DFT results

WNiP in P6̄2m, hexagonal
functional: PBEsol+SOC
superconducting gap Δ: 1.1 meV
relative spread of the superconducting gap: 14 %
London penetration length: 100 nm
SC coherence length (ξ): 19 nm
electronic heat capacity coefficient renormalised by electron-phonon coupling: 12 mJ/(K² mol of formula units)
density of states at the Fermi level for both spins: 0.98 per eV per atom

BaAuZn2Ge in I4mm
functional: PBEsol+SOC
superconducting gap Δ: 0.042 meV
London penetration length: 48 nm
SC coherence length (ξ): 2500 nm
electronic heat capacity coefficient renormalised by electron-phonon coupling: 6.2 mJ/(K² mol of formula units)
density of states at the Fermi level for both spins: 0.37 per eV per atom
unscreened plasma frequency: 4.9 eV

La2YO3 in P-3m1
functional: r2SCAN
superconducting gap Δ: 1.6 meV
relative spread of the superconducting gap: 32 %
London penetration length: 58 nm
SC coherence length (ξ): 35 nm
electronic heat capacity coefficient renormalised by electron-phonon coupling: 13 mJ/(K² mol of formula units)
density of states at the Fermi level for both spins: 0.48 per eV per atom

LaPdCuAl₅ in Imm2, orthorhombic
functional: r2SCAN
superconducting gap Δ: 0.019 meV
London penetration length: 51 nm
SC coherence length (ξ): 5200 nm
electronic heat capacity coefficient renormalised by electron-phonon coupling: 8.2 mJ/(K² mol of formula units)
density of states at the Fermi level for both spins: 0.32 per eV per atom
unscreened plasma frequency: 4.5 eV

HfZr₃N in Pm3̄m, cubic
functional: r2SCAN
superconducting gap Δ: 0.23 meV
relative spread of the superconducting gap: 63 %
London penetration length: 56 nm
SC coherence length (ξ): 240 nm
electronic heat capacity coefficient renormalised by electron-phonon coupling: 16 mJ/(K² mol of formula units)
density of states at the Fermi level for both spins: 0.89 per eV per atom

TiNb₅C₄ in C2/m, monoclinic
functional: r2SCAN
superconducting gap Δ: 0.022 meV
London penetration length: 75 nm
SC coherence length (ξ): 2500 nm
electronic heat capacity coefficient renormalised by electron-phonon coupling: 12 mJ/(K² mol of formula units)
density of states at the Fermi level for both spins: 0.37 per eV per atom
unscreened plasma frequency: 3.1 eV

ScPtIn in P6̄2m, hexagonal
functional: PBEsol+SOC
superconducting gap Δ: 0.18 meV
relative spread of the superconducting gap: 83 %
London penetration length: 75 nm
SC coherence length (ξ): 240 nm
electronic heat capacity coefficient renormalised by electron-phonon coupling: 8.0 mJ/(K² mol of formula units)
density of states at the Fermi level for both spins: 0.72 per eV per atom

CaPt₃P in P4/nmm, tetragonal
functional: PBEsol+SOC
superconducting gap Δ: 0.70 meV
relative spread of the superconducting gap: 72 %
London penetration length: 77 nm
SC coherence length (ξ): 68 nm
electronic heat capacity coefficient renormalised by electron-phonon coupling: 9.7 mJ/(K² mol of formula units)
density of states at the Fermi level for both spins: 0.45 per eV per atom

π-phase Mg₃FeAl₉Si₅
functional: r2SCAN
superconducting gap Δ: 0.11 meV
London penetration length: 78 nm
SC coherence length (ξ): 660 nm
electronic heat capacity coefficient renormalised by electron-phonon coupling: 14 mJ/(K² mol of formula units)
density of states at the Fermi level for both spins: 0.23 per eV per atom
unscreened plasma frequency: 3.1 eV

Sn₅Te₆ in R3̄m, rhombohedral
functional: PBEsol+SOC
superconducting gap Δ: 0.071 meV
London penetration length: 82 nm
SC coherence length (ξ): 970 nm
electronic heat capacity coefficient renormalised by electron-phonon coupling: 16 mJ/(K² mol of formula units)
density of states at the Fermi level for both spins: 0.42 per eV per atom
unscreened plasma frequency: 2.9 eV